Sc5IrAu4 (P4/mmm)
functional: DFT (r2SCAN)
states at the Fermi level per eV per atom of its element (Sc 3d): 0.67
states at the Fermi level per eV per atom of its element (Ir 5d): 0.63
states at the Fermi level per eV per atom of its element (Au 5d): 0.095

ZnGaInO4 (#10), Al-vacancy pair (Al_Ga–V_In), ordered mixed crystal
functional: hybrid DFT (HSE06)
remark: the host may rearrange around Al_Ga–v_In(0); Al_Ga–v_In can rearrange into a lower defect; shallow levels aren't counted
highest stable charge: 0 e

CrKP2O5S2 (#5)
functional: DFT (r2SCAN)
site moments (Cr): 2.45 μB

FeFr2S2 (#72)
functional: hybrid DFT (HSE06)
calculated band gap: 2.30 eV

2D heterostructure MoSe2/SnS2
functional: r²SCAN+rVV10
binding energy: 14.74 meV/Å²
spacing: 3.465 Å
interface dipole: -0.022 eV

amorphous Si64Ca29La7 oxide
functional: DFT (r2SCAN)
remark: a learned potential made the glass
static dielectric constant: 7.633

InCdSbTe (#160), (10-14) surface plane
functional: r²SCAN+rVV10
surface energy: 0.57 J/m2

Sb3O4F (P21/c)
functional: DFT (r2SCAN)
calculated least direct gap: 3.33 eV
calculated band gap with spin-orbit coupling: 3.30 eV

Bi5GaLa8 (#82)
functional: r²SCAN+rVV10
formation energy: -1.04 eV/atom

AlAg2Ba2 (#15)
functional: DFT (r2SCAN)
permittivity at 633 nm (ε1): -8.2
permittivity at 633 nm (ε2): 16

BaYNiO4 (I4mm)
functional: r²SCAN+U
nearest neighbours (Ni–O): 1.91 Å
nearest neighbours (Y–O): 2.23 Å
nearest neighbours (Ba–O): 2.49 Å

Sr2NpO6H (#1)
functional: DFT (r2SCAN)
calculated band gap: 1.45 eV

CoC4N2H8O4 (#12), sheet, 2 layers thick
functional: MACE-MPA-0+D3(BJ) (machine-learned potential)
cleavage energy: 0.47 J/m2

Fe3AlNi2 (P3m1)
functional: r²SCAN+rVV10
density of states within about 0.2 eV of the Fermi level: 0.879 states/eV per atom
spin polarisation near the Fermi level: -62.99 %
largest spin moment on one atom: 2.955 μB

amorphous Si42Mg34Sc24 oxide
functional: a learned potential
density: 2.897 g/cm³
number density: 79.864 atoms/nm³
mean coordination of the cations: 4.727

Cr8ZnCu3Se16 (#160), at a temperature of 600 K
functional: DFT (r2SCAN)
frequency below which heat is carried (50%): 48 cm-1
frequency below which heat is carried (90%): 96 cm-1